Cu<sub>2</sub>CrInO<sub>4</sub> (C2/m, No. 12) was studied in PBEsol (remark: not the ground state), where its largest atomic spin magnetic moment equals 2.561 μB.

Within PBEsol+DMFT, NbAl6 (C2/m) (+0.8% uniaxial strain along [001]) is found to have a highest long-lived on-site d-electron moment in the paramagnetic (PM) phase of 0.091 μB, a maximum short-time (τ = 0) d-shell moment of 1.736 μB and a mass enhancement m*/m of 1.038.